r²SCAN+rVV10 predicts that tetragonal CdIn₂Te₄ (cadmium indium telluride) (P4̄2m) has a formation energy of -0.47 eV/atom.
r²SCAN+rVV10 with HSE06 band edges gives GaSe(0001) (P6̄m2) on BaO(100) (Fm3̄m) a valence offset (film less substrate) of -0.717 eV and a conduction offset (film less substrate) of -2.16 eV.
r²SCAN+U gives Cr2TaO6 (P-31m) a states at the Fermi level per eV per atom of its element (Cr 3d) of 1.09, a states at the Fermi level per eV per atom of its element (Ta 5d) of 0.050 and a states at the Fermi level per eV per atom of its element (O 2p) of 0.35.
DFT-HSE06 gives a H interstitial in triclinic TiBa₄N₄ (P1̄) a transition level above valence band (+1/-1) of 1.10 eV and a transition level below conduction band (+1/-1) of 0.57 eV.
DFT-PBEsol gives rhombohedral WBi₆O₁₂ (R3̄) (shear strain of +3% between the [11̄00] and [112̄0] directions) a computed smallest direct gap of 2.379 eV.
DFT-r2SCAN predicts that orthorhombic Na₄(SeO₄)₂·3H₂O (Fdd2) has an elastic constant (C44) of 25.5 GPa, an elastic constant (C55) of 18.6 GPa and an elastic constant (C66) of 20.5 GPa.
DFT-r2SCAN predicts that tetragonal InLa₂Si₂ (P4/mbm) has a mean Bader basin volume (La) of 23.6 Å³, a mean Bader basin volume (In) of 29.4 Å³ and a mean Bader basin volume (Si) of 25.7 Å³.
r²SCAN+U predicts that triclinic CrMgLa₂O₆ (P1̄) has an electron mass (at 6° from a) of 1.5 m_e and an electron mass (at 6° from b) of 1.8 m_e.
r²SCAN with HSE06 band edges predicts that a native O interstitial in rhombohedral SrBa₂TeO₆ (R3̄) (at the defect's most favorable μ limit) has a formation energy with Fermi level at valence band top (charge 0) of 2.42 eV, a formation energy with Fermi level at valence band top (charge -1) of 5.87 eV and a formation energy with Fermi level at valence band top (charge -2) of 9.02 eV.
DFT-PBEsol gives monoclinic ordered Ta₀.₂₅Nb₀.₇₅As (Cm) a formation energy of -0.71 eV/atom.
DFT-r2SCAN predicts that cubic SnPtNiSc (F4̄3m) has a colour CIELAB (L*) of 72, a colour CIELAB (a*) of 6, a colour CIELAB (b*) of 3 and a colour CIELAB (C*) of 6.
SevenNet-l3i5 (machine-learned potential) predicts that Ti3VSi2 (Cmmm) (remark: doubtful: it relaxed to a cell whose proportions differ from the given one's by over 8%) has a bulk modulus of 144 GPa.
DFT-r2SCAN predicts that cubic PtFe₄Ti (F4̄3m) has a permittivity at 633 nm (ε1) of -3.4 and a permittivity at 633 nm (ε2) of 29.
DFT-r2SCAN gives monoclinic SnCuLaS₃ (P2₁/m) a formation energy of -1.23 eV/atom.
DFT-r2SCAN gives cubic PdCa₃N (Pm3̄m) a net magnetic moment of 0.00 μB/atom.
DFT (LDA) predicts that orthorhombic Ru₃Ta₂Nb (Cmmm) (remark: doubtful: it includes the strain energy of another functional's geometry) has a formation energy of -0.15 eV/atom.